{"formula": "K2Ru(NO)(NO2)2Cl3", "sg": "P21/m", "xc": "r²SCAN", "nearest-neighbour N–O distance [Å]": 1.14, "nearest-neighbour Ru–N distance [Å]": 1.73, "nearest-neighbour Ru–Cl distance [Å]": 2.33, "nearest-neighbour K–O distance [Å]": 2.78}
{"formula": "Tl2PbPu3O12", "sg": "C2", "xc": "r²SCAN", "effective mass of holes in the b direction [m_0]": 3.8, "hole effective mass along c [m_0]": 14}
{"formula": "Ti6NSe2", "sg": "C2/m", "xc": "r²SCAN", "N-site Vzz [×10²¹ V/m²]": 0.90, "η of the EFG at N": 0.13, "modulus of the nitrogen nuclear quadrupole coupling e²Qq/h [MHz]": 0.445, "highest-frequency N NQR line [MHz]": 0.347, "Se-site Vzz [×10²¹ V/m²]": -6.48, "η of the EFG at Se": 0.76}
{"formula": "Cd6SeS3Te2", "sg": "C2", "case": "+1.2% shear strain between [100] and [010]", "xc": "LDA", "calculated lowest direct bandgap [eV]": 0.309}
{"formula": "I4/mmm La2BiO2(101) on Fm-3m ZrO2(111)", "xc": "r2SCAN+rVV10", "shortest nearest-neighbor distance across the interface [Å]": 1.92, "interface dipole barrier [eV]": -1.58}
{"formula": "Rb2NaCe3S6", "sg": "C2/m", "xc": "r²SCAN", "largest on-site spin moment [μ_B]": 0.996, "ΔE_mix vs. R-3m RbCeS2 and R-3m NaCeS2 [meV/atom]": 27.17}
{"formula": "MgIn4Ga", "sg": "Pmmm", "xc": "r²SCAN", "average Mg Bader charge [e]": 1.43, "average In Bader charge [e]": -0.32, "average Ga Bader charge [e]": -0.17}
{"formula": "K2FeBr4", "sg": "P-1", "xc": "HSE06", "calculated direct gap Eg^dir [eV]": 3.62}
{"formula": "TmZnGe", "sg": "P63/mmc", "xc": "r²SCAN", "resistivity ρ at 300 K [micro-ohm cm]": 26.5}
{"formula": "Lu2S", "sg": "P4/nmm", "xc": "r²SCAN", "DOS within ~0.2 eV of EF [states/eV per atom]": 0.541, "directionally averaged bare plasma frequency [eV]": 3.033, "bare in-plane plasma frequency ωp,ab [eV]": 2.944, "ħω_p,c [eV]": 3.204, "direction-averaged resistivity scaling figure of merit (ρ0λ) [10⁻¹⁶ Ω m²]": 23.20, "resistivity–mean free path product in the basal plane [10⁻¹⁶ Ω m²]": 24.85}
{"formula": "Ta5Rh4Pt", "sg": "P4/mmm", "case": "(101)-oriented surface, 11.2 Å film", "xc": "r²SCAN", "DOS within ~0.2 eV of EF [states/eV per atom]": 0.728}
{"formula": "Ta6TeS3", "sg": "Amm2", "xc": "r2SCAN+D3(BJ)", "density [g cm⁻³]": 11.52, "average nearest-neighbor distance [Å]": 2.595, "lattice constant a [Å]": 4.705, "lattice parameter b [Å]": 4.701, "unit cell dimension c [Å]": 17.07, "avg. distance from Te to its 5 NNs [Å]": 2.963}
{"formula": "Zr5AgSb3", "sg": "P63/mcm", "xc": "r²SCAN", "thermal pressure slope ∂Pth/∂T along a at 300 K [MPa/K]": 3.2, "b-axis thermal pressure coefficient at 300 K [MPa/K]": 3.2, "compressive thermal stress along c per unit temperature rise in a fixed cell at 300 K [MPa/K]": 4.0}
{"formula": "Pt2AgSn", "sg": "P4/mmm", "xc": "r²SCAN", "mean Bader atomic volume of platinum [Å^3]": 18.8, "mean Bader atomic volume of silver [Å^3]": 14.7, "mean Bader atomic volume of tin [Å^3]": 15.2}
{"formula": "SrLaNiCuGe2N2", "sg": "Pmm2", "xc": "PBEsol", "volume [Å³ per atom]": 16.0}
{"formula": "SrY3Zn4", "sg": "P4/mmm", "xc": "r²SCAN", "mean imaginary part of the interband dielectric function from 800 to 2500 nm": 22}